Calculated properties

Formula  Space group  Case  Functional  Remark  Result
Be2Si2AsP3  C2  interstitial C  r²SCAN, against HSE06's band edges  -  donor ionization energy 0.83 eV; acceptor level above the VBM 1.53 eV; depth of the defect's deepest level from the nearer band edge 0.83 eV
CaV2O5  Pmmn  -  r²SCAN+U+rVV10  -  bulk modulus B0 81 GPa
cubic radium magnesium molybdenum oxide Ra2MgMoO6  Fm-3m  -  r2SCAN  -  average phonon frequency of the Ra atoms 91 cm^-1; average phonon frequency of the Mg atoms 261 cm^-1; average phonon frequency of the Mo atoms 273 cm^-1; average phonon frequency of the O atoms 398 cm^-1
hexagonal silver fluoride AgF  P63/mmc  (10-10) surface plane, 5.3 Å film  HSE06  doubtful: the cell's symmetry or starting geometry may have kept it from a lower structure  surface IP 6.70 eV
Nb3Ru4Cu  I4/mmm  -  r2SCAN  -  plasma energy ħω_p along a 2.8 eV; c-axis plasma frequency 2.8 eV
orthorhombic YMg4Pt intermetallic  Pmma  -  r2SCAN  -  elastic stiffness constant C44 43.5 GPa; elastic stiffness constant C55 34.3 GPa; elastic stiffness constant C66 52.9 GPa
cubic BAsO4  F-43m  -  r2SCAN  without LO-TO splitting  highest Γ-point phonon frequency 1219 cm^-1
monoclinic nickel manganese tin selenide NiMnSnSe3  P21/m  -  r²SCAN+rVV10  -  plasma frequency 1.95 eV; rms band velocity at the Fermi level 3.03 ×10⁵ m/s; bulk resistivity × electron mean free path 44.1 ×10⁻¹⁶ Ω m²; smallest intraband plasma frequency 1.13 eV; largest principal value of ωp 2.95 eV; resistivity–mean free path product along the best axis 20.0 ×10⁻¹⁶ Ω m²
orthorhombic ordered Zn0.375Cd0.625Se0.125Te0.875  Pmm2  -  PBEsol  -  V/N 31.0 Å³ per atom
orthorhombic lanthanum europium gallium oxide LaEuGa3O7  Cmm2  -  r2SCAN  -  worst-axis resistivity scaling figure of merit ρ0 × λ 236 ×10⁻¹⁶ Ω m²; spin polarization of the current -7 %
orthorhombic lanthanum iron aluminum oxide La3FeAl2O9  Cmmm  -0.8% uniaxial strain along [010]  AM05  -  theoretical band-gap energy 0.00 eV
rhombohedral lanthanum palladium oxide La3PdO6  R-3  -  r2SCAN  -  rms atomic displacement of lanthanum per Cartesian direction at 0 K 0.032 angstrom; rms atomic displacement of palladium per Cartesian direction at 0 K 0.032 angstrom; rms atomic displacement of oxygen per Cartesian direction at 0 K 0.059 angstrom
rhombohedral bismuth scandium telluride BiScTe3  R3m  at 300 K  r²SCAN+rVV10  -  frequency ω at which the normalized cumulative κL reaches 50% 31 cm^-1; frequency ω at which the normalized cumulative κL reaches 90% 73 cm^-1
non-crystalline Si–N–H (34 at.% Si, 28 at.% N and 38 at.% H, 1.779 g/cm3)  -  -  r²SCAN+rVV10  a learned potential made the glass  E-modulus 48.466 GPa; average bond length 1.783 angstrom; energy of formation ΔEf -0.525 eV atom⁻¹; hydrostatic stress (compression positive) -0.816 GPa
La2PtAu  Amm2  -  r2SCAN  -  unscreened intraband plasma energy 4.78 eV; smallest principal value of unscreened ħω_p 4.57 eV; lowest plasmon energy ħω_pl 12.01 eV; Q_LSP (−ε′/ε″) at 633 nm 0.42; αs (opaque sample) 43 %; visible light transmittance of a 10 nm film 45 %
CsAg2SnCl8  P-1  -  r²SCAN+rVV10  -  mean Bader charge on cesium atoms 0.89 e; mean Bader charge on silver atoms 0.73 e; mean Bader charge on tin atoms 2.14 e; mean Bader charge on chlorine atoms -0.56 e
trigonal Mg4ZnO4(OH)2  P-3m1  -  r²SCAN+rVV10  -  m*_DOS (electrons) 0.40 m_e; 300 K effective density of conduction-band states NC 6.3e+18 cm^-3; E_CB2 − E_CB1 0.69 eV; hole mass 3.2 m_e; mdh* 5.5 m_e; effective density of states at the valence band edge at 300 K 3.2e+20 cm^-3
Cr3Si-type Nb3Sb  -  (210) surface plane  r2SCAN  -  γ_surf 2.16 J/m2
Ba2AlBiO6  Fm-3m  -  r2SCAN  doubtful: two programs disagree under PBEsol  lowest Γ-point phonon frequency excluding acoustic modes (imaginary reported as negative) 94.28 cm^-1
hexagonal barium rhodium boride BaRh6B4  P6/mmm  -  r2SCAN  -  ε2 at 3 eV excluding the intraband (Drude) term 9.5; ε2 at 5 eV excluding the intraband (Drude) term 7.9
Y2AlF9  P-3m1  -  r2SCAN  -  bulk modulus B0 91 GPa
GaHfS  P4/nmm  -  r2SCAN  -  Ga 4s partial density of states at the Fermi level per eV per Ga atom 0.027; Ga 4p partial density of states at the Fermi level per eV per Ga atom 0.38; Hf 5d partial density of states at the Fermi level per eV per Hf atom 0.56; S 3p partial density of states at the Fermi level per eV per S atom 0.068
wurtsalt ZnZrN2  -  Zn antisite on the N site, site 1c at 2/3 1/3 0.19  r²SCAN with HSE06 band edges  -  (0/-) defect level above the top of the valence band 2.46 eV; (0/-) defect level below the bottom of the conduction band 0.74 eV; (-/2-) defect level above the top of the valence band 2.60 eV; (-/2-) defect level below the bottom of the conduction band 0.60 eV
amorphous InGaZnO4  -  interstitial Au, mean over sites  HSE06  this method missed its lab check; a learned potential made the glass; only 3 of 6 sites gave a value; often inside a band  vertical (Franck–Condon) 0 → -1 transition level above the VBM 3.07 eV; vertical transition level (0 → -1), depth below the conduction band minimum -0.38 eV
orthorhombic Sc4ON  Imma  -  r2SCAN  -  saturation magnetic polarisation Js 0.025 T; spin polarisation at the Fermi level 24 %
cubic Pt3Ga intermetallic  Pm-3m  on the lattice of Pt3Pb  r2SCAN  -  lowest Γ-point phonon frequency excluding acoustic modes (imaginary reported as negative) -52.48 cm^-1
InTi4S8  F-43m  -  r2SCAN  -  Pugh's ratio B/G 2.06; compressional wave velocity 5.55 km s⁻¹; S-wave velocity VS 3.02 km s⁻¹; Debye sound velocity vD 3.37 km s⁻¹; Debye temperature (ΘD) 367 K; κph,min 0.87 W/(m·K)
monoclinic VNi2Ir8 intermetallic  C2/m  -  r2SCAN  -  V 3d partial density of states at the Fermi level per eV per V atom 0.78; Ni 3d partial density of states at the Fermi level per eV per Ni atom 1.20; Ir 5d partial density of states at the Fermi level per eV per Ir atom 0.77
triclinic copper zinc indium sulfide CuZn3InS5  P1  In-site Nd, site 1a at 1.0 0.6 0.2, in the growth that favours it most  r²SCAN with HSE06 band edges  -  defect formation energy at mid-gap 1.20 eV
monoclinic BaTh(PO4)2  C2/c  -  r2SCAN  -  % change in a per 1% change in cell volume 0.31; per cent change in b-axis length for a unit-cell volume change of 1 per cent 0.21; per cent change in c-axis length for a unit-cell volume change of 1 per cent 0.46
monoclinic potassium lithium titanium bromide K2LiTiBr6  P21/c  -  r²SCAN+U+rVV10  -  Li NQCC (absolute value) 0.019 MHz; maximum lithium nuclear quadrupole resonance (NQR) frequency 0.010 MHz; Ti-site Vzz 8.44 ×10²¹ V/m²; quadrupole asymmetry parameter for titanium 0.15; Ti NQCC (absolute value) 50.4 MHz; maximum titanium nuclear quadrupole resonance (NQR) frequency 10.8 MHz
tetragonal barium strontium titanium oxide BaSr2Ti3O9  P4/mmm  -  LDA+U  -  V/N 12.0 Å³ per atom